Q: What does HSE06 hybrid DFT give for Al9 Mo2 Ti1 (Fmmm, no. 69)?
A: The unit cell volume is 720.2 Å³ and the number of formula units Z is 4.